Q: What does r2SCAN meta-GGA give for NpO6S (space group P21/c, monoclinic)?
A: The atomic volume is 15 Å³ per atom.